First-principles data

trigonal Pd2SnTe6 (P-3m1) / r²SCAN / volume of the conventional unit cell: 244.7 Å³ / number of formula units Z: 1
Cr4Zn2CO (P-3m1) / HSE06 (remark: not the ground state; doubtful) / volume of the conventional unit cell (8 atoms): 84.92 Å³
tetragonal BaCa2PBi (P4mm) / PET-MAD-S 1.6 (machine-learned potential) / volume of the conventional unit cell (5 atoms): 193.6 Å³
cubic MgMnN2 (Fd-3m) / r²SCAN / volume of the conventional unit cell (Z = 16): 578.6 Å³
monoclinic TaMoTe4 (Pm) / rev-vdW-DF2 / volume of the conventional unit cell: 154.7 Å³ / number of formula units Z: 1
TiHfC2 (R3m) / SevenNet-0 (machine-learned potential) / volume of the conventional unit cell (hexagonal axes, 12 atoms): 175.7 Å³
monoclinic Ag2Ga2GeO6 (C2/m) / PET-OMAD-S (machine-learned potential) / volume of the conventional unit cell: 278.6 Å³ / number of formula units Z: 2
monoclinic Ga4SiO8 (C2/m) / PBEsol / volume of the conventional unit cell (26 atoms): 273.7 Å³
tetragonal VRuGa (I4mm) / r²SCAN / volume of the conventional unit cell: 81.00 Å³ / number of atoms in the cell: 6
cubic LiHfIrPb (F-43m) / PBEsol / volume of the conventional unit cell (16 atoms): 272.7 Å³ / volume per atom: 17.04 Å³
La3Au3Sb2AsH3 (R3) / HSE06 / volume of the conventional unit cell (hexagonal axes, 36 atoms): 725.0 Å³ / volume per atom: 20.14 Å³
Pd3PtGe4 (Pm) / PBEsol / volume of the conventional unit cell (8 atoms): 127.3 Å³